Compound; Symmetry; Theory; Plasma frequency [eV]; Rms Fermi velocity [×10⁵ m/s]; Resistivity times mean free path [×10⁻¹⁶ Ω m²]; Lowest plasma frequency [eV]; Highest plasma frequency [eV]; Resistivity times mean free path along best axis [×10⁻¹⁶ Ω m²]
CaAg3Al3; P2_1/m, monoclinic; DFT-r2SCAN; 4.96; 7.49; 15.9; 4.33; 5.66; 11.9
Mg7PdIn2; C2/c; DFT-r2SCAN; 4.51; 6.93; 18.2; 4.09; 5.24; 14.5
Ta5W6Mo; Immm; DFT-r2SCAN; 7.04; 7.77; 8.42; 6.80; 7.46; 7.57
Ba2Mg4Ga3Al; P-4m2; DFT-r2SCAN; 4.31; 5.79; 15.9; 3.71; 4.59; 14.1
Zr8Ni3Au; C222, orthorhombic; DFT-r2SCAN; 2.46; 2.21; 19.5; 2.25; 2.76; 15.2
LaPdGa; P-62m, hexagonal; DFT-r2SCAN; 3.13; 3.26; 19.0; 2.76; 3.76; 12.9
Mo5Fe; Cmmm, orthorhombic; DFT-r2SCAN; 4.76; 4.47; 10.9; 3.09; 5.50; 8.01
SrN2; I4/mmm, tetragonal; DFT-r2SCAN; 0.37; 1.73; 718; 0.27; 0.52; 440